Computed values

Compound; Symmetry; Theory; Unit-cell volume (4 atoms) [Å³]
LiLaS2; P3m1, trigonal; r²SCAN+rVV10; 100.9